Computed values

Within MACE-MPA-0+D3(BJ) (machine-learned potential), a sheet of ZrSnS2Se2 (space group Pm) (2 layers) is found to have a cleavage energy of 0.42 J/m².
K2NaFeF6 double perovskite was studied in GGA-PBE, where its computed band gap equals 1.63 eV.
K2MgH4 (space group I4/mmm, No. 139) was studied in rev-vdW-DF2, where its net moment equals 0.00 μB per atom.
InS (space group I4/mcm, No. 140) was studied in r²SCAN+rVV10, where its net moment equals 0.00 μB per atom.
Cr2O3F (space group P1, No. 1) was studied in r²SCAN+U, where its energy of formation equals -2.35 eV per atom.
Within r²SCAN, VPd2Be2 (space group P4mm) is found to have a largest atomic moment of 1.26 μB, a magnetisation of 0.19 T, a size of the spin polarisation at Fermi level of 13 % and a lead of parallel spins over the best other order of 3 meV per magnetic atom.
Within DFT-LDA, Mg4AsBr5 (space group P-62m, No. 189) is found to have a bulk modulus of 36 GPa.
TiFeH3 (space group Cmcm, No. 63) was studied in r²SCAN, where its net moment equals 0.00 μB per atom.
Within r²SCAN, Ge3Si (space group P-4m2) (+4.5% uniaxial strain along [001]) is found to have a volume of 22.6 Å³ per atom.
Within PBE0@PBE, BaSb2O6 (space group P-31m, No. 162) is found to have a computed smallest direct gap of 5.561 eV.
HfZrMo2N4 (space group P4/mmm) (on the lattice of HfZrTi2N4) was studied in GGA-PBEsol, where its mean distance to the nearest neighbour equals 2.177 Å and its mean distance from the Mo site to its 6 nearest neighbours equals 2.196 Å.
Within r²SCAN, BaBe4O5 (space group Fmm2, No. 42) is found to have a net moment of 0.00 μB per atom.